Calculated properties

Formula  Symmetry  Method  Result
KZn2(BO3)F2  R32, No. 155  DFT (r2SCAN)  unit cell volume (hexagonal axes, 27 atoms) 348.8 Å³; volume per atom 12.92 Å³
beta-Sn3N4  -  PET-OMat-S (machine-learned potential)  unit cell volume (14 atoms) 239.9 Å³
Zn2Si2P3As  C2, No. 5  DFT-PBEsol  unit cell volume 308.9 Å³; number of formula units Z 2
BaCo8P4  I4/m, No. 87  DFT-PBE  unit cell volume (Z = 2) 346.1 Å³
TaW6Al  P4/mmm, No. 123  EAM (force field)  unit cell volume (8 atoms) 131.8 Å³; volume per atom 16.47 Å³
CuMnAsO4  Cmcm  r²SCAN+U  unit cell volume (Z = 4) 328.4 Å³; volume per atom 11.73 Å³
RbAu(SO4)2  P-1  DFT (r2SCAN)  unit cell volume 178.0 Å³; number of formula units Z 1
Zr2IrAu3  Amm2, No. 38  DFT (r2SCAN)  unit cell volume (12 atoms) 219.0 Å³